DFT results

intermetallic ScZr₃Mn₈ (Cm) by r2SCAN (remark: metallic, and in good metals electrons carry most of the heat) -> bulk over shear modulus 1.03, longitudinal sound speed 5.21 km/s, transverse sound speed 3.39 km/s, mean sound speed 3.72 km/s, Debye temperature 433 K, minimum lattice thermal conductivity 1.0 W/(m K)
lanthanum nickel indium boride (La₄Ni₂InB₆) (R-3m) by r2SCAN (remark: metallic, and in good metals electrons carry most of the heat) -> bulk over shear modulus 1.23, longitudinal sound speed 5.16 km/s, transverse sound speed 3.22 km/s, mean sound speed 3.55 km/s, Debye temperature 421 K, minimum lattice thermal conductivity 1.0 W/(m K)
potassium erbium molybdenum oxide (KErMo₂O₈) (Pbcn) by r2SCAN -> bulk over shear modulus 2.02, longitudinal sound speed 3.60 km/s, transverse sound speed 1.97 km/s, mean sound speed 2.20 km/s, Debye temperature 263 K, minimum lattice thermal conductivity 0.68 W/(m K)
intermetallic La₆GaAl (I4/mmm) by r2SCAN (remark: metallic, and in good metals electrons carry most of the heat) -> bulk over shear modulus 2.02, longitudinal sound speed 3.10 km/s, transverse sound speed 1.69 km/s, mean sound speed 1.89 km/s, Debye temperature 175 K, minimum lattice thermal conductivity 0.35 W/(m K)
CH₆N₆O₅ (P-1) by r2SCAN+rVV10 -> bulk over shear modulus 2.35, longitudinal sound speed 4.73 km/s, transverse sound speed 2.46 km/s, mean sound speed 2.76 km/s, Debye temperature 403 K, minimum lattice thermal conductivity 1.3 W/(m K)
intermetallic Y₂NiSn (P2₁/m) by r2SCAN (remark: metallic, and in good metals electrons carry most of the heat) -> bulk over shear modulus 2.11, longitudinal sound speed 4.46 km/s, transverse sound speed 2.41 km/s, mean sound speed 2.69 km/s, Debye temperature 277 K, minimum lattice thermal conductivity 0.62 W/(m K)
gray antimony (Sb) by r2SCAN+rVV10 -> bulk over shear modulus 1.39, longitudinal sound speed 3.45 km/s, transverse sound speed 2.09 km/s, mean sound speed 2.31 km/s, Debye temperature 220 K, minimum lattice thermal conductivity 0.43 W/(m K); vs experimental value: longitudinal speed of sound 3.4 km/s, transverse speed of sound 1800 m/s (295 K), Debye temperature 210 K (rhombohedral, calorimetric)
zirconium nickel palladium arsenide (Zr₃Ni₃PdAs₄) (Pm) by r2SCAN (remark: metallic, and in good metals electrons carry most of the heat) -> bulk over shear modulus 2.16, longitudinal sound speed 5.40 km/s, transverse sound speed 2.89 km/s, mean sound speed 3.23 km/s, Debye temperature 377 K, minimum lattice thermal conductivity 0.96 W/(m K)
intermetallic Hf₃Nb₂Ir₃ (P6₃/mcm) by r2SCAN (remark: metallic, and in good metals electrons carry most of the heat) -> bulk over shear modulus 2.57, longitudinal sound speed 4.57 km/s, transverse sound speed 2.31 km/s, mean sound speed 2.59 km/s, Debye temperature 294 K, minimum lattice thermal conductivity 0.74 W/(m K)
UOCl₂ (Pbam) by r2SCAN+U -> bulk over shear modulus 1.92, longitudinal sound speed 3.10 km/s, transverse sound speed 1.72 km/s, mean sound speed 1.91 km/s, Debye temperature 200 K, minimum lattice thermal conductivity 0.45 W/(m K)
zirconium tantalum arsenide (ZrTaAs) (Pnma) by r2SCAN (remark: metallic, and in good metals electrons carry most of the heat) -> bulk over shear modulus 1.84, longitudinal sound speed 5.32 km/s, transverse sound speed 2.99 km/s, mean sound speed 3.32 km/s, Debye temperature 376 K, minimum lattice thermal conductivity 0.91 W/(m K)
yttrium iridium silicide (Y₂Ir₃Si₅) (Ibam) by r2SCAN (remark: metallic, and in good metals electrons carry most of the heat) -> bulk over shear modulus 2.43, longitudinal sound speed 5.51 km/s, transverse sound speed 2.84 km/s, mean sound speed 3.18 km/s, Debye temperature 372 K, minimum lattice thermal conductivity 0.96 W/(m K)
silver rhodium fluoride (AgRhF₄) (P2₁/c) by r2SCAN -> bulk over shear modulus 2.68, longitudinal sound speed 4.01 km/s, transverse sound speed 2.00 km/s, mean sound speed 2.24 km/s, Debye temperature 283 K, minimum lattice thermal conductivity 0.80 W/(m K)
yttrium titanium oxide (YTiO₃) (Cc) by r2SCAN+U -> bulk over shear modulus 2.00, longitudinal sound speed 7.09 km/s, transverse sound speed 3.88 km/s, mean sound speed 4.33 km/s, Debye temperature 552 K, minimum lattice thermal conductivity 1.5 W/(m K)
yttrium selenide (Y₄Se₇) (P-42m) by r2SCAN (remark: metallic, and in good metals electrons carry most of the heat) -> bulk over shear modulus 1.86, longitudinal sound speed 4.79 km/s, transverse sound speed 2.68 km/s, mean sound speed 2.98 km/s, Debye temperature 307 K, minimum lattice thermal conductivity 0.68 W/(m K)
scandium indium sulfide (ScIn₃S₆) (R3) by r2SCAN -> bulk over shear modulus 2.85, longitudinal sound speed 5.32 km/s, transverse sound speed 2.60 km/s, mean sound speed 2.92 km/s, Debye temperature 310 K, minimum lattice thermal conductivity 0.74 W/(m K)
Fe₃P₂O₁₀H₂ (P2₁/c) by r2SCAN+U -> bulk over shear modulus 2.04, longitudinal sound speed 6.84 km/s, transverse sound speed 3.73 km/s, mean sound speed 4.16 km/s, Debye temperature 565 K, minimum lattice thermal conductivity 1.7 W/(m K)
BaCu2GaAl2 (Cmcm) by r2SCAN (remark: metallic, and in good metals electrons carry most of the heat) -> bulk over shear modulus 1.41, longitudinal sound speed 5.03 km/s, transverse sound speed 3.04 km/s, mean sound speed 3.36 km/s, Debye temperature 375 K, minimum lattice thermal conductivity 0.87 W/(m K)
scandium titanium phosphide (Sc₅TiP₆) (C2/m) by r2SCAN (remark: metallic, and in good metals electrons carry most of the heat) -> bulk over shear modulus 1.46, longitudinal sound speed 7.71 km/s, transverse sound speed 4.61 km/s, mean sound speed 5.11 km/s, Debye temperature 579 K, minimum lattice thermal conductivity 1.4 W/(m K)
YbCN₃H₃ (P6₃/m) by r2SCAN -> bulk over shear modulus 1.74, longitudinal sound speed 3.90 km/s, transverse sound speed 2.23 km/s, mean sound speed 2.47 km/s, Debye temperature 341 K, minimum lattice thermal conductivity 1.0 W/(m K)
Ti4GaAl (C2/m) by r2SCAN (remark: metallic, and in good metals electrons carry most of the heat) -> bulk over shear modulus 1.82, longitudinal sound speed 6.60 km/s, transverse sound speed 3.72 km/s, mean sound speed 4.13 km/s, Debye temperature 486 K, minimum lattice thermal conductivity 1.2 W/(m K)
intermetallic Ba₃Pt₈Zn (R3m) by r2SCAN (remark: metallic, and in good metals electrons carry most of the heat) -> bulk over shear modulus 3.67, longitudinal sound speed 3.33 km/s, transverse sound speed 1.49 km/s, mean sound speed 1.68 km/s, Debye temperature 183 K, minimum lattice thermal conductivity 0.47 W/(m K)
scandium magnesium boride (ScMgB₄) (Immm) by r2SCAN (remark: metallic, and in good metals electrons carry most of the heat) -> bulk over shear modulus 1.04, longitudinal sound speed 11.2 km/s, transverse sound speed 7.30 km/s, mean sound speed 8.01 km/s, Debye temperature 1113 K, minimum lattice thermal conductivity 3.1 W/(m K)
intermetallic Ti₆FeNi (I4/mmm) by r2SCAN (remark: metallic, and in good metals electrons carry most of the heat) -> bulk over shear modulus 2.03, longitudinal sound speed 6.18 km/s, transverse sound speed 3.37 km/s, mean sound speed 3.76 km/s, Debye temperature 452 K, minimum lattice thermal conductivity 1.2 W/(m K)
intermetallic DyZnIn (P6₃/mmc) by r2SCAN (remark: metallic, and in good metals electrons carry most of the heat) -> bulk over shear modulus 1.42, longitudinal sound speed 4.07 km/s, transverse sound speed 2.45 km/s, mean sound speed 2.71 km/s, Debye temperature 287 K, minimum lattice thermal conductivity 0.63 W/(m K)
BaPdP₂O₈ (C2/m) by r2SCAN -> bulk over shear modulus 1.77, longitudinal sound speed 5.35 km/s, transverse sound speed 3.04 km/s, mean sound speed 3.38 km/s, Debye temperature 423 K, minimum lattice thermal conductivity 1.1 W/(m K)
strontium selenide (SrSe₂) (I4/mcm) by r2SCAN+rVV10 -> bulk over shear modulus 1.67, longitudinal sound speed 4.14 km/s, transverse sound speed 2.39 km/s, mean sound speed 2.65 km/s, Debye temperature 262 K, minimum lattice thermal conductivity 0.55 W/(m K)
umbite-type K₂TiSi₃O₉·H₂O by r2SCAN -> bulk over shear modulus 1.37, longitudinal sound speed 6.47 km/s, transverse sound speed 3.94 km/s, mean sound speed 4.35 km/s, Debye temperature 555 K, minimum lattice thermal conductivity 1.5 W/(m K)
MgNi₂O₅ (Cmcm) by r2SCAN+U (remark: metallic, and in good metals electrons carry most of the heat) -> bulk over shear modulus 2.36, longitudinal sound speed 5.77 km/s, transverse sound speed 3.00 km/s, mean sound speed 3.36 km/s, Debye temperature 423 K, minimum lattice thermal conductivity 1.2 W/(m K)
magnesium gallium fluoride (MgGaF₆) (Fm-3m) by r2SCAN (remark: metallic, and in good metals electrons carry most of the heat) -> bulk over shear modulus 2.83, longitudinal sound speed 6.25 km/s, transverse sound speed 3.07 km/s, mean sound speed 3.44 km/s, Debye temperature 424 K, minimum lattice thermal conductivity 1.2 W/(m K)
AlI₃O₉ (P6₃) by r2SCAN -> bulk over shear modulus 1.64, longitudinal sound speed 3.82 km/s, transverse sound speed 2.22 km/s, mean sound speed 2.46 km/s, Debye temperature 303 K, minimum lattice thermal conductivity 0.78 W/(m K)
Cs2NaCrH6 (P-3m1) by r2SCAN -> bulk over shear modulus 1.59, longitudinal sound speed 2.69 km/s, transverse sound speed 1.57 km/s, mean sound speed 1.75 km/s, Debye temperature 193 K, minimum lattice thermal conductivity 0.45 W/(m K)